| compound | symmetry | case | functional | remark | result |
|---|---|---|---|---|---|
| Ni₂PdRhGe₂ | P4mm | -0.75% uniaxial strain along [100] | MACE-MPA-0 (machine-learned potential) | - | strain energy per atom 0.138 meV per atom; uniaxial stress σ (positive in tension) -0.440 GPa |
| pyrophosphoryl fluoride | Pcca | (310) surface | r2SCAN+rVV10 | - | surface formation energy 0.17 J/m^2 |
| Zr2ZnN | Cmcm | - | r²SCAN | - | energy of the highest-frequency phonon mode 72 meV |
| NiPd3Au7 | Cm | - | r²SCAN | - | maximum magnetic moment on an individual atom 0.94 μB; net magnetization 0.00 T; abs((N_↑ − N_↓)/(N_↑ + N_↓)) at E_F 0.00 %; energy by which FM order is favored over the best competing order -7 meV per magnetic atom |
| Mg3AgAu2 | P4/mmm | - | r²SCAN | - | width of the energy range where the principal components of Re ε differ in sign 0.00 eV; average interband contribution to Im(ε) in the 800–2500 nm range 26 |
| BaCaCuAl | R3m | - | GGA-PBEsol | - | ⟨ρλ⟩ (orientational average) 23.78 10⁻¹⁶ Ω m²; in-plane ρλ product 22.07 10⁻¹⁶ Ω m²; ρλ along the c-axis 28.14 10⁻¹⁶ Ω m²; Voigt-Reuss-Hill Poisson ratio ν_VRH 0.326; longitudinal acoustic velocity (polycrystalline average) 2.905 km/s; polycrystalline shear wave velocity 1.476 km/s |
| AgBr (100) [Fm3̄m]/SrHfO₃ (101) [Pnma] interface, fit 2 | - | - | r2SCAN+rVV10 with HSE06 band edges | - | valence band offset E_v(AgBr) − E_v(SrHfO₃) 1.85 eV; conduction band offset E_c(AgBr) − E_c(SrHfO₃) -1.95 eV |
| NiSc₂As | Amm2 | -3% biaxial strain in the (001) plane | WC | - | N(E) within ~0.2 eV of E_F 0.656 states/eV per atom; mean Fermi velocity ⟨v_F⟩ 2.684 10⁵ m/s |
| SrHg (110) [Pm3̄m]/TaN (101̄1) [P6̄2m] stack | - | - | r2SCAN+rVV10 | - | ideal work of separation (W_sep) 2.19 J/m^2; smallest cross-interface atomic separation 2.42 Å; ΔΦ (SrHg relative to TaN) -1.10 eV |
| Sn₄CaSr | F4̄3m | - | r²SCAN | - | L* (CIELAB colour) 87; colour parameter a* 3; color parameter b* 15; CIELAB chroma 15 |
| Zr₂HfS₆ | P3̄m1 | (112̄0) surface, 9.4 Å film | HSE06 | doubtful: the cells may differ in a second way, such as a distortion that only some of them made, so their differences needn't come from the stated change | calculated electronic band gap 1.00 eV |
| NpBa₂O₂N₂ | I4/mmm | - | r²SCAN | - | largest sphere-integrated spin magnetic moment 1.21 μB |
| Sr6AuN | C2/m | - | r²SCAN | - | N(E) within ~0.2 eV of E_F 0.691 states/eV per atom |
| SiO₂ (011̄1) [P3₂21]/ZnO₂H₂ (001) [P2₁2₁2₁] stack | - | - | r2SCAN+rVV10 | - | smallest cross-interface atomic separation 1.62 Å |
| Al₂PtCo₂IrMn₂ | P4̄m2 | - | HSEsol | - | calculated electronic band gap 0.00 eV |
| Ga₃InAsSb₃ | R3m | -4.5% biaxial strain in the (0001) plane | PET-OMat-S (machine-learned potential) | - | softest optical mode frequency at q = 0 (negative if unstable) 11.49 cm-1 |
| tetrarooseveltite (bismuth arsenate) | - | - | GW (G₀W₀@PBE) | - | calculated electronic band gap 4.22 eV |
| K2MnTe2 | Ibam | - | r2SCAN+rVV10 | - | E above hull 0.0 meV per atom; E_coh 3.14 eV/atom; ρ 3.64 g/cm³; ΔE_f with SOC -1.066 eV/atom |
| Sr₄NaB₃N₆ | Im3̄m | - | r²SCAN | - | average Bader charge of Na 0.85 e; average Bader charge of Sr 1.55 e; average Bader charge of B 2.09 e; average Bader charge of N -2.22 e |
| NH₄HF₂ | Pmna | - | r2SCAN+rVV10 | - | calculated electronic band gap 7.71 eV |
| α-molybdenum diboride | P6/mmm | - | r²SCAN | - | Mo 4d orbital occupancy per atom 5.1; occupied Mo 4d band centre relative to E_F -4.16 eV; B 2p orbital occupancy per atom 2.5; occupied B 2p band centre relative to E_F -6.60 eV |
| SnPt₂Ti₂Si | Pm | V(Ti) defect, site 1b at 0.63 0.5 0.88 | HSE06 | - | charge-state transition level (-/2-) referenced to the VBM 0.48 eV; charge-state transition level (-/2-) under the CBM 0.96 eV; charge-state transition level (2-/3-) referenced to the VBM 0.62 eV; charge-state transition level (2-/3-) under the CBM 0.82 eV; charge-state transition level (3-/4-) referenced to the VBM 0.70 eV; charge-state transition level (3-/4-) under the CBM 0.74 eV |
| CuCaCsF₆ | Imma | - | r²SCAN | - | enthalpy of formation -2.88 eV/atom |
| Tl2CoGeO6 | R3 | - | r2SCAN+U | - | V/N 11.5 Å³ per atom |
| ZnAu₂Y₄ | R3̄m | - | r²SCAN | - | unscreened intraband plasma energy 2.29 eV; minimum Drude plasma frequency over polarization directions 2.14 eV; position of the lowest plasmon resonance 12.14 eV; −ε′/ε″ (633 nm) 0.44; solar absorptivity of the opaque material 45 %; visible light transmittance of a 10 nm film 46 % |
| NbTi₅Te₂ | P4̄m2 | (111) surface | r2SCAN+rVV10 | - | surface formation energy 1.66 J/m^2 |
| Al₃Pt₄Ca₂Si | P4̄m2 | - | r²SCAN | - | interband part of Im ε(ω) at a photon energy of 3 eV 8.6; interband part of Im ε(ω) at a photon energy of 5 eV 6.4 |
| dmitryivanovite (monocalcium aluminate) | - | Li(Ca) defect, site 4e at 0.47 0.24 0.15, in the growth that favours it most | r2SCAN with HSE06 band edges | - | charge-state +1 formation energy (E_F at the VB maximum) 2.88 eV; charge-state 0 formation energy (E_F at the VB maximum) 2.87 eV; charge-state -1 formation energy (E_F at the VB maximum) 4.14 eV |
| Zr₃Ca₂O₈ | C2/m | - | r²SCAN | - | κ_L along the highest-κ direction at 300 K (r2SCAN, BTE) 7.36 W/(m·K) |
| YSF (0001) [P6₃/mmc]/SrMg₂Bi₂ (0001) [P3̄m1] interface | - | - | r2SCAN+rVV10 with HSE06 band edges | - | valence band offset E_v(YSF) − E_v(SrMg₂Bi₂) -3.30 eV; conduction band offset E_c(YSF) − E_c(SrMg₂Bi₂) -0.33 eV |
| Cu2ZnSnSe3S | P1 | Cu vacancy, site 1a at 0.3 0.76 0.53 | r2SCAN with HSE06 band edges | - | charge-state transition level (0/-) referenced to the VBM 0.03 eV; charge-state transition level (0/-) under the CBM 0.87 eV |
| Cu₃Ba₂ | Cmcm | - | r²SCAN | - | ρ 5.36 g/cm³; E_compound − E_competing phases 50 meV per atom; E_coh 3.13 eV/atom; density of states at the Fermi level 0.62 per eV per atom |